Calculated properties

marcasite iron disulfide (Pnnm)
functional: DFT (r2SCAN)
E_above_hull: 0.0 meV/atom
cohesive energy of the solid: 4.04 eV atom⁻¹
density: 4.93 g/cm³
observed: cohesive energy = 3.92 eV per atom (marcasite), density = 4.8 g/cm³ (marcasite)

InSbS2 (P4/mmm)
functional: MACE-MPA-0 (machine-learned potential)
incompressibility: 57 GPa

In6MgCl8 (R-3)
functional: r²SCAN+rVV10
CBM effective mass: 1.50 m_0

LuAP perovskite, Zn at an interstitial site (Zn(i))
functional: r²SCAN, against HSE06's band edges
donor depth below Ec: 2.71 eV
acceptor transition level relative to the valence band maximum: 6.51 eV
deepest defect level measured from the nearest band edge: 2.71 eV

LiO8 (R-3m)
functional: DFT (r2SCAN)
absorption cross section per unit volume of a small sphere in water from 400 to 700 nm: 7.4 μm²/μm³
absorption cross section per unit volume of a small sphere in water from 700 to 1350 nm: 18 μm²/μm³

C15H14F2N2Si (P-1)
functional: hybrid DFT (HSE06)
theoretical minimum direct band gap: 2.65 eV
theoretical band gap with SOC: 2.65 eV

SnZnMgSe4 (I-4)
functional: hybrid DFT (HSE06)
theoretical minimum direct band gap: 2.19 eV
theoretical band gap with SOC: 2.06 eV
theoretical minimum direct band gap with spin-orbit coupling: 2.06 eV

SnCaSr (Pnma), Sr vacancy defect (VSr)
functional: hybrid DFT (HSE06)
acceptor ionization energy (-/0): 0.01 eV
transition level ε(-/0) measured down from the CBM: 0.66 eV
transition level ε(2-/-) measured from the VBM: 0.05 eV
transition level ε(2-/-) measured down from the CBM: 0.62 eV

Ni3CrLa2As4 (P-4m2)
functional: DFT (r2SCAN)
ρ × λ (worst axis): 48.1 ×10⁻¹⁶ Ω m²
degree of spin polarization of the current: 16 %

AlIrCoV (F-43m)
functional: DFT (r2SCAN)
ωp: 1.66 eV
RMS Fermi velocity: 2.44 ×10⁵ m/s
ρ0λ product: 55.6 ×10⁻¹⁶ Ω m²
degree of spin polarization of the current: 100 %

Ag2Ba2S2Se(001) slab (C2/m), 11.9 Å thick
functional: r²SCAN+SOC
conduction band minimum below the vacuum level: 2.81 eV

GaLaSe2 (Pm), for T = 300 K
functional: r²SCAN+rVV10
lattice heat conductivity: 3.5 W/(m·K)
phonon thermal conductivity of the isotopically pure crystal: 3.6 W/(m·K)
lattice thermal conductivity κL for 100 nm grains: 2.5 W/(m·K)
thermal diffusivity of the lattice: 2.2 mm²/s
volumetric heat capacity at constant volume: 1.62 MJ/(m³ K)
heat-capacity-weighted mean anharmonic linewidth relative to frequency (%): 1.6

Ti3S2Se4 (P3m1), biaxial ε∥ = -1%, (0001) plane
functional: PBEsol+DMFT
maximum dynamically screened moment of a d shell in the paramagnetic state: 0.040 Bohr magnetons
largest instantaneous d-shell magnetic moment: 1.478 Bohr magnetons
m*/m_band: 1.093

Pd5TiZr2 (I4/mmm)
functional: DFT (r2SCAN)
density: 9.395 g/cm³
average nearest-neighbor distance: 2.731 Å
unit-cell edge length a: 4.816 Å
c-axis length: 23.24 Å
mean nearest-neighbour (NN) distance of titanium for a coordination number of 14: 2.994 Å
mean nearest-neighbour (NN) distance of zirconium for a coordination number of 14: 3.003 Å

non-crystalline Si3N4, Ti substitutional on Si (TiSi), site-averaged
functional: hybrid DFT (HSE06)
remark: this method missed its lab check in oxides; a learned potential made the glass
vertical charge transition level above the VBM, charge 0 to -1: 3.64 eV
vertical transition level (0 → -1), depth below the conduction band minimum: 0.57 eV
vertical charge transition level above the VBM, charge -1 to 0: 2.11 eV
vertical transition level (-1 → 0), depth below the conduction band minimum: 2.10 eV

NpNdBaO6 (P-31c)
functional: DFT (r2SCAN)
remark: 4f levels left out
E_above_hull: 105 meV/atom
density: 6.21 g/cm³